Computed values

Q: What does HSE06, on the structure from r2SCAN, of the electrons alone, at long wavelengths give for NiSb2O4 [P42/mbc]?
A: The double refraction is 0.054 and the refractive index n is 2.138.

Q: What does r2SCAN, of the electrons alone, at long wavelengths give for Bi₃SbTe₆ [R3m]?
A: The double refraction is 1.120 and the refractive index n is 5.137.

Q: What does HSEsol, of the electrons alone, at long wavelengths give for chalcopyrite magnesium silicon arsenide [I-42d]?
A: The double refraction is 0.052 and the refractive index n is 2.925.

Task: estimate the r2SCANh, of the electrons alone, at long wavelengths result for BiGaO3 [Pcca].
Answer: double refraction 0.116 and refractive index n 2.129

Q: What does r2SCANh, of the electrons alone, at long wavelengths give for Sr3Nb2O8 [R-3m]?
A: The double refraction is 0.030 and the refractive index n is 1.825.

Task: estimate the HSE06, of the electrons alone, at long wavelengths result for M-fergusonite lutetium niobate.
Answer: double refraction 0.111 and refractive index n 2.075

Q: What does PBE0, of the electrons alone, at long wavelengths give for Zr₃SiO₈ [I-42m]?
A: The double refraction is 0.059 and the refractive index n is 2.080.

Q: What does r2SCAN, of the electrons alone, at long wavelengths give for Dy3GaO6 [Cmc21]?
A: The double refraction is 0.038 and the refractive index n is 1.973.

Q: What does r2SCAN, of the electrons alone, at long wavelengths give for Al₄CuO₈H₃ [P-6m2]?
A: The double refraction is 0.074 and the refractive index n is 1.887.